{"formula": "YBiS3", "sg": "P21/m, no. 11", "xc": "r²SCAN+rVV10", "energy above hull [meV/atom]": 53, "cohesive energy [eV/atom]": 4.61, "density [g/cm³]": 5.07, "formation energy with spin-orbit coupling [eV/atom]": -1.326}
{"formula": "Ca4Mg3H14", "sg": "P-62m, no. 189", "xc": "DFT-r2SCAN", "energy above hull [meV/atom]": 1, "cohesive energy [eV/atom]": 2.70, "density [g/cm³]": 1.79}
{"formula": "yttrium niobate (YNbO4)", "sg": "P2/c, no. 13", "xc": "DFT-r2SCAN", "energy above hull [meV/atom]": 0.0, "cohesive energy [eV/atom]": 7.11, "density [g/cm³]": 5.57, "experimental value": "YNbO4 (C2/c): density = 5.52 g/cm³"}
{"formula": "K2Na3TlO4", "sg": "Pnnm, no. 58", "xc": "DFT-r2SCAN", "energy above hull [meV/atom]": 6, "cohesive energy [eV/atom]": 3.16, "density [g/cm³]": 4.08, "formation energy with spin-orbit coupling [eV/atom]": -1.316}
{"formula": "Ba6Au2AsI3", "sg": "C2/m, no. 12", "xc": "r²SCAN+rVV10", "energy above hull [meV/atom]": 43, "cohesive energy [eV/atom]": 3.71, "density [g/cm³]": 5.63, "formation energy with spin-orbit coupling [eV/atom]": -1.343}
{"formula": "Cs3KIn2Cl6", "sg": "C2/m, no. 12", "xc": "r²SCAN+rVV10", "energy above hull [meV/atom]": 98, "cohesive energy [eV/atom]": 3.20, "density [g/cm³]": 3.39}
{"formula": "Ba2HTeF", "sg": "I-4m2, no. 119", "xc": "r²SCAN+rVV10", "energy above hull [meV/atom]": 0.0, "cohesive energy [eV/atom]": 4.36, "density [g/cm³]": 5.33, "formation energy with spin-orbit coupling [eV/atom]": -2.323}
{"formula": "Li7VN4", "sg": "P42/nmc", "xc": "DFT-r2SCAN", "energy above hull [meV/atom]": 8, "cohesive energy [eV/atom]": 3.82, "density [g/cm³]": 2.37, "experimental value": "Li7VN4 (fluorite superstructure, P-43n): density = 2.33 g/cm³ (X-ray diffraction)"}
{"formula": "Sr2Bi2O5", "sg": "P21/m, no. 11", "xc": "DFT-r2SCAN", "energy above hull [meV/atom]": 0.0, "cohesive energy [eV/atom]": 4.61, "density [g/cm³]": 6.55, "formation energy with spin-orbit coupling [eV/atom]": -2.054, "experimental value": "Sr2Bi2O5 (phase not stated): density = 6.628 g/cm³ (from XRD lattice parameters)"}
{"formula": "K2Ce2S5", "sg": "Cmce", "xc": "r²SCAN+rVV10", "energy above hull [meV/atom]": 41, "cohesive energy [eV/atom]": 4.78, "density [g/cm³]": 3.83}
{"formula": "TlOsOCl4", "sg": "C2/m, no. 12", "xc": "r²SCAN+rVV10", "energy above hull [meV/atom]": 0.0, "cohesive energy [eV/atom]": 3.71, "density [g/cm³]": 5.96, "formation energy with spin-orbit coupling [eV/atom]": -0.967}
{"formula": "KCaUBr6", "sg": "P-31c, no. 163", "xc": "r²SCAN+U", "energy above hull [meV/atom]": 18, "density [g/cm³]": 3.83}
{"formula": "Ce(SH)2Br", "sg": "P21/m, no. 11", "xc": "DFT-r2SCAN", "energy above hull [meV/atom]": 0.0, "cohesive energy [eV/atom]": 3.92, "density [g/cm³]": 3.92}
{"formula": "K2ScF5", "sg": "C2/m, no. 12", "xc": "DFT-r2SCAN", "energy above hull [meV/atom]": 0.0, "cohesive energy [eV/atom]": 4.96, "density [g/cm³]": 2.88}
{"formula": "aluminum phosphate (AlPO4)", "sg": "P-1, no. 2", "xc": "DFT-r2SCAN", "energy above hull [meV/atom]": 18, "cohesive energy [eV/atom]": 5.90, "density [g/cm³]": 1.65, "experimental value": "AlPO4 (rhombohedral): density = 2.56 g/cm³ (298 K)"}
{"formula": "PdSe2O5", "sg": "C2/c", "xc": "r²SCAN+rVV10", "energy above hull [meV/atom]": 0.0, "cohesive energy [eV/atom]": 3.74, "density [g/cm³]": 4.98}
{"formula": "Ac2ZnPtO6", "sg": "P21/c, no. 14", "xc": "DFT-r2SCAN", "energy above hull [meV/atom]": 0.0, "cohesive energy [eV/atom]": 5.58, "density [g/cm³]": 10.24, "formation energy with spin-orbit coupling [eV/atom]": -2.458}
{"formula": "KLiSb2S4", "sg": "Cmcm", "xc": "DFT-r2SCAN", "energy above hull [meV/atom]": 71, "cohesive energy [eV/atom]": 3.17, "density [g/cm³]": 3.68, "formation energy with spin-orbit coupling [eV/atom]": -0.750}
{"formula": "CaEuO(BO3)", "sg": "Pnma", "xc": "DFT-r2SCAN", "energy above hull [meV/atom]": 0.0, "cohesive energy [eV/atom]": 6.23, "density [g/cm³]": 4.73}
{"formula": "InPu2Cl6", "sg": "P-31m, no. 162", "xc": "r²SCAN+rVV10", "energy above hull [meV/atom]": 153, "cohesive energy [eV/atom]": 4.07, "density [g/cm³]": 4.62, "formation energy with spin-orbit coupling [eV/atom]": -2.033}
{"formula": "Ta3SeBr4Cl3", "sg": "P3m1", "xc": "r²SCAN+rVV10", "energy above hull [meV/atom]": 0.0, "cohesive energy [eV/atom]": 4.68, "density [g/cm³]": 6.46, "formation energy with spin-orbit coupling [eV/atom]": -1.255}
{"formula": "BaEuFe2O5", "sg": "P4/mmm, no. 123", "xc": "r²SCAN+U", "energy above hull [meV/atom]": 0.0, "density [g/cm³]": 6.75}
{"formula": "GdAtBr2", "sg": "C2/m, no. 12", "xc": "r²SCAN+rVV10", "energy above hull [meV/atom]": 23, "density [g/cm³]": 5.57, "formation energy with spin-orbit coupling [eV/atom]": -1.775}
{"formula": "Pu2(SO4)3", "sg": "C2/c, no. 15", "xc": "r²SCAN+U", "energy above hull [meV/atom]": 0.0, "density [g/cm³]": 4.09}